Simulation summary

| Formula | Space group | Case | Method | Result |
|---|---|---|---|---|
| Ti2Ta2CoAl7 | No. 44 | - | PBEsol+DMFT | electronic specific heat coefficient Cel/T 20.88 mJ/(mol K²) |
| MoPd5Au2 | I4/mmm | - | r2SCAN | convex hull distance ΔE_hull 23 meV atom⁻¹; cohesion energy 4.20 eV atom⁻¹; DOS(EF) 0.62 per eV per atom; unrenormalized Sommerfeld coefficient γ0 11.76 mJ/(mol K²); theoretical density 13.63 g cm⁻³; formation enthalpy with spin-orbit coupling -0.076 eV atom⁻¹ |
| Nb3Ag | Cmmm | - | r2SCAN | convex hull distance ΔE_hull 66 meV atom⁻¹; cohesion energy 5.48 eV atom⁻¹; DOS(EF) 0.67 per eV per atom; unrenormalized Sommerfeld coefficient γ0 6.32 mJ/(mol K²); theoretical density 9.04 g cm⁻³ |
| TiFe4Si3 | No. 123 | temperature: 300 | self-consistent phonons (a learned potential corrected by r²SCAN, on DFT's structure as the potential relaxed it when warm) | vibrational entropy at 300 K by SCPH in a potential corrected to r2SCAN 147.2 J/(mol K); SCPH stabilisation temperature with a machine-learned force field corrected to the r2SCAN level 0.0 K; degree of anharmonicity σ at room temperature from SCPH with a machine-learned potential corrected to r2SCAN, neglecting zero-point vibrations 0.12 |
| ZnNiPt2O6 | No. 65 | - | r²SCAN+U | phonon contribution to the entropy (T = 50 K) 11 J/(mol K); phonon contribution to the entropy (T = 100 K) 41 J/(mol K); phonon contribution to the entropy (T = 200 K) 110 J/(mol K); phonon contribution to the entropy (T = 298 K) 173 J/(mol K); phonon contribution to the entropy (T = 600 K) 317 J/(mol K); phonon contribution to the entropy (T = 1000 K) 437 J/(mol K) |
| FrPbSn | No. 129 | - | r2SCAN | convex hull distance ΔE_hull 31 meV atom⁻¹; DOS(EF) 0.23 per eV per atom; unrenormalized Sommerfeld coefficient γ0 1.65 mJ/(mol K²); theoretical density 7.00 g cm⁻³; formation enthalpy with spin-orbit coupling -0.265 eV atom⁻¹ |
| MgTiIrAl | No. 216 | - | r2SCAN | heat capacity at constant volume (50 K) 16.4 J/(mol K); heat capacity at constant volume (100 K) 45.2 J/(mol K); heat capacity at constant volume (200 K) 76.8 J/(mol K); heat capacity at constant volume (298 K) 88.0 J/(mol K); heat capacity at constant volume (600 K) 96.4 J/(mol K); heat capacity at constant volume (1000 K) 98.4 J/(mol K) |
| Ag2Ga5Al5 | C2/m | - | r2SCAN | convex hull distance ΔE_hull 135 meV atom⁻¹; cohesion energy 3.04 eV atom⁻¹; DOS(EF) 0.35 per eV per atom; unrenormalized Sommerfeld coefficient γ0 9.8 mJ/(mol K²); theoretical density 5.49 g cm⁻³ |
| Fe3Ni3Ir2 | Immm | - | r2SCAN | convex hull distance ΔE_hull 106 meV atom⁻¹; cohesion energy 5.33 eV atom⁻¹; DOS(EF) 0.92 per eV per atom; unrenormalized Sommerfeld coefficient γ0 17.28 mJ/(mol K²); theoretical density 12.47 g cm⁻³; formation enthalpy with spin-orbit coupling -0.063 eV atom⁻¹ |
| orthorhombic LaInO3 | No. 62 | - | r2SCAN | heat capacity at constant volume (50 K) 21.0 J/(mol K); heat capacity at constant volume (100 K) 51.0 J/(mol K); heat capacity at constant volume (200 K) 87.5 J/(mol K); heat capacity at constant volume (298 K) 104.0 J/(mol K); heat capacity at constant volume (600 K) 118.5 J/(mol K); heat capacity at constant volume (1000 K) 122.5 J/(mol K) |
| TaNiRuPd | No. 47 | - | r2SCAN | convex hull distance ΔE_hull 47 meV atom⁻¹; cohesion energy 6.07 eV atom⁻¹; DOS(EF) 0.54 per eV per atom; unrenormalized Sommerfeld coefficient γ0 5.08 mJ/(mol K²); theoretical density 13.32 g cm⁻³; formation enthalpy with spin-orbit coupling -0.323 eV atom⁻¹ |
| VPd2Au | P4/mmm | on the lattice of VPd2Cu | PBEsol+DMFT | electronic specific heat coefficient Cel/T 9.816 mJ/(mol K²) |